Computed values

[AM05] Be₄ReGa (F4̄3m, cubic): unit-cell volume = 234.4 Å³, number of atoms in the cell = 24, volume per atom = 9.767 Å³
[SevenNet-l3i5+D3(BJ) (machine-learned potential)] MgZn₂O₃ (Imm2, orthorhombic): unit cell volume (Z = 2) = 144.8 Å³
[PET-MAD-S 1.6 (machine-learned potential)] Ir7Cd (Fm-3m): cell volume V (Z = 4) = 469.1 Å³
[DFT-HSE06] CaAl2ThO6 (Imm2): unit cell volume = 207.8 Å³, number of formula units Z = 2
[DFT-r2SCAN] Al₄N₃As (Pmm2, orthorhombic): cell volume V = 101.1 Å³, number of atoms in the cell = 8, volume per atom = 12.64 Å³
[BLYP] Mg₂Sn₃S₃Se₂ (R3̄m, rhombohedral): volume of the conventional unit cell (hexagonal axes) = 760.3 Å³, number of formula units Z = 3
[r2SCAN+rVV10] Th₅Tc₃ (P6₃/mcm, hexagonal): volume of the unit cell (Z = 2) = 397.1 Å³, volume per atom = 24.82 Å³
[DFT-PBEsol] Ti₂MoWGe₄Si₄ (C222, orthorhombic): volume of the conventional unit cell = 343.7 Å³, number of formula units Z = 2
[DFT-PBEsol] Nb₂CoRu₃ (Cmmm, orthorhombic): cell volume = 169.2 Å³, number of atoms in the cell = 12, volume per atom = 14.10 Å³
[DFT-r2SCAN] K₂O (P6̄2m, hexagonal): conventional cell volume (Z = 3) = 175.3 Å³
[DFT-PBE] NaAlTe₂ (I4/mcm, tetragonal): cell volume (Z = 4) = 474.9 Å³
[Stillinger-Weber (force field)] Hg2Zn2S3Se (Cm): cell volume V (16 atoms) = 371.2 Å³